Calculated properties

## Sr4MgSi2N6 [Fddd], conduction electrons
r²SCAN + SOC results
largest ratio of power factor to scattering time at room temperature: 6.4 ×10¹⁰ W/(m K² s)
largest ratio of power factor to scattering time at 600 K: 14 ×10¹⁰ W/(m K² s)
largest ratio of power factor to scattering time at 900 K: 21 ×10¹⁰ W/(m K² s)

## ScCu2Ga3 [Immm]
DFT (r2SCAN) results
average Sc Bader charge: 1.55 e
average Cu Bader charge: -0.61 e
average Ga Bader charge: -0.11 e

## Na2HAsO4 [P21]
DFT (r2SCAN) results
magnitude of the As quadrupole coupling constant: 85.2 MHz
highest ν_NQR(As): 44.2 MHz

## Ca2CrTc2O12 [C2/c]
DFT (r2SCAN) results
surface energy weighted by Wulff facet area fractions: 0.27 J/m²
dominant facet family's share of the equilibrium crystal shape (ECS) area: 40 %
flatness of the Wulff construction: 1.3
degree of elongation of the equilibrium particle shape: 1.26
sphericity of the Wulff shape: 0.88
ΔEf (5 nm particle): -2.079 eV atom⁻¹

## alpha-Bi2O2(SeO3) [Aem2]
r²SCAN+rVV10 results
incompressibility: 51 GPa

## LaHfRh2 [P4/mmm]
PET-OMat-S (machine-learned potential) results
remark: without LO-TO splitting
ω_max(Γ): 181 cm⁻¹

## ordered TiFeIrGa0.5Al0.5 [P-4m2]
DFT (r2SCAN) results
ΔE_hull: 23 meV/atom
energy of cohesion: 5.62 eV atom⁻¹
mass per unit volume: 10.85 g/cm^3
formation energy E_f calculated with spin–orbit coupling (SOC): -0.689 eV atom⁻¹

## Hf3CN2 [P-3m1]
DFT (r2SCAN) results
per-atom electron population of the occupied Hf(5d) states: 2.5
mean energy of the filled hafnium 5d states measured from the Fermi level: -4.64 eV
per-atom electron population of the occupied C(2p) states: 3.4
mean energy of the filled carbon 2p states measured from the Fermi level: -3.95 eV
per-atom electron population of the occupied N(2p) states: 4.2
mean energy of the filled nitrogen 2p states measured from the Fermi level: -5.67 eV

## 3R-copper indium oxide
hybrid DFT (HSE06) results
calculated direct band gap: 2.68 eV

## scheelite-type SrMoO4 [I41/a], Cl on O's site, in the growth that favours it most
r²SCAN with HSE06 band edges results
formation energy at the VBM for charge state +1: -1.47 eV
formation energy at the VBM for charge state 0: 1.96 eV

## CaMg3O4 [Cmmm]
r²SCAN + SOC results
r2SCAN gap with SOC: 4.96 eV

## Ba5Zr2P3 [I4/mmm]
DFT (r2SCAN) results
maximum atomic magnetic moment μ_max: 0.07 μB
magnetization: 0.00 T
unsigned degree of spin polarisation at EF: 0.00 %
energy of the lowest non-ferromagnetic order relative to the ferromagnetic state: -25 meV per magnetic atom

## LaGaBi2 [P4/mmm]
r²SCAN+rVV10 results
total DOS at the Fermi energy calculated with SOC: 0.60 per eV per atom

## Cs2MgNp2Se6 [C2/m]
r²SCAN+rVV10 shifted to the HSE06 gap results
refractive index n (λ → ∞): 2.25
electronic dielectric constant: 5.07
refractive index at a wavelength of 589 nm: 2.43
optical birefringence (λ → ∞): 0.179
optical anisotropy Δn (589 nm): 0.291
E_onset (direct absorption, α = 1/μm): 2.38 eV

## trirutile magnesium tantalate, Mg vacancy defect
r²SCAN with HSE06 band edges results
N_unpaired (q = +3): 1
N_unpaired (q = +2): 0.00
N_unpaired (q = +1): 1
N_unpaired (q = 0): 0.00
N_unpaired (q = -2): 0.00

## HfTi3Al2 [P-3m1], Zr substituting for Ti (14-fold site), 11.1% Zr
SOGGA results
density of states within about 0.4 eV of the Fermi energy: 0.962 states/eV per atom

## HfGe [Cmcm]
DFT (r2SCAN) results
bare Drude plasma energy: 3.78 eV
lowest principal unscreened plasma frequency: 3.40 eV
lowest plasmon energy: 18.75 eV
opaque-surface solar absorptance α_sol: 45 %
luminous transmittance of a 10 nm thick film: 23 %
width of the hyperbolic frequency range: 0.00 eV

## Rb3Tl3CdBr8 [R-3m]
r²SCAN+rVV10 results
ΔE(VB1–VB2): 0.00 eV

## FeSbO4 [I41md], +2.4% biaxial strain in the (001) plane, other dimensions held
DFT (r2SCAN) results
net magnetization: 0.00 μ_B/atom

## silver trifluoride [Pnma]
DFT (r2SCAN) results
r.m.s. amplitude of vibration of silver parallel to the a axis at 298 K: 0.085 angstrom
rms vibrational amplitude of Ag in the b direction at 298 K: 0.088 angstrom
rms vibrational amplitude of silver in the c direction at 298 K: 0.087 angstrom
r.m.s. amplitude of vibration of fluorine parallel to the a axis at 298 K: 0.144 angstrom
rms vibrational amplitude of F in the b direction at 298 K: 0.142 angstrom
rms vibrational amplitude of fluorine in the c direction at 298 K: 0.139 angstrom

## CsMg4PAs2 [P4/mmm], (100) plane strained biaxially by +1%
DFT-PBEsol results
remark: doubtful
total (electronic + ionic) dielectric constant: 14.5

## CaAu2Al [Pnma], (100)-oriented surface, t_film = 7.5 Å
DFT-PBEsol results
density of states within about 0.2 eV of the Fermi energy: 0.561 states/eV per atom

## ordered Ga0.125Al0.875 [Fm-3m]
DFT (r2SCAN) results
volume per atom: 16.0 Å³/atom

## BaSrAsI [R3m]
PET-OMat-S (machine-learned potential) results
volume per atom: 39.9 Å³/atom

## Pt5Ge [C2/m]
MACE-MPA-0 (machine-learned potential) results
VRH shear modulus G: 43.05 GPa
E_VRH: 121.1 GPa
isotropic Poisson ratio (VRH): 0.406
aggregate compressional wave velocity VP: 3.839 km/s
speed of sound (shear waves, polycrystal): 1.525 km/s
θD^el: 205.6 K

## ordered NaSe0.5S0.5 [P-6m2]
r²SCAN shifted to the HSE06 gap results
real part of the refractive index at 589 nm with the electric field perpendicular to c: 1.97
refractive index for 589 nm light polarised parallel to the c-axis: 2.67

## Pd2PtTe2 [Ibam]
DFT (r2SCAN) results
400–700 nm absorption cross section per volume of a sphere in water in the small-particle limit: 20 μm²/μm³
700–1350 nm absorption cross section per volume of a sphere in water in the small-particle limit: 5.8 μm²/μm³

## Eu2Ir2GeC [Immm]
DFT (r2SCAN) results
Eu 5d projected DOS at the Fermi level (states/eV per Eu atom): 0.18
Eu 4f projected DOS at the Fermi level (states/eV per Eu atom): 1.10
Ir 5d projected DOS at the Fermi level (states/eV per Ir atom): 0.21
Ge 4s projected DOS at the Fermi level (states/eV per Ge atom): 0.012
Ge 4p projected DOS at the Fermi level (states/eV per Ge atom): 0.21
C 2p projected DOS at the Fermi level (states/eV per C atom): 0.15

## CsLaTi2O6 [C2/m]
DFT-PBEsol results
VRH shear modulus G: 39.84 GPa
E_VRH: 105.2 GPa
isotropic Poisson ratio (VRH): 0.321
aggregate compressional wave velocity VP: 5.804 km/s
speed of sound (shear waves, polycrystal): 2.982 km/s

## Ca3Ir4Ga4 [I-43m]
DFT (r2SCAN) results
incompressibility: 118 GPa

## ordered Rb0.5Na1.5ZnSn [Pm]
hybrid DFT (HSE06) results
calculated bandgap: 0.20 eV

## C8H10ClN3O [P-1]
r²SCAN+rVV10 results
H–O nearest-neighbor distance: 0.98 angstrom
H–N nearest-neighbor distance: 1.02 angstrom
C–H nearest-neighbor distance: 1.07 angstrom
C–N nearest-neighbor distance: 1.34 angstrom
closest N–N contact distance: 1.34 angstrom
H–Cl nearest-neighbor distance: 2.14 angstrom